| compound | space group | method | TDDFT absorption depth at 30.4 nm [nm] | TDDFT absorption depth at 58.4 nm [nm] | TDDFT reflectance at 30.4 nm [%] | TDDFT reflectance at 58.4 nm [%] |
|---|---|---|---|---|---|---|
| orthorhombic MoFe2B4 | Immm, No. 71 | r2SCAN meta-GGA | 14.8 | 6.0 | 1.27 | 38.5 |